Computed values

formula, space group, functional, formation energy from the elements [eV atom⁻¹]
SrIn2S4, Cmcm, r²SCAN+rVV10, -1.27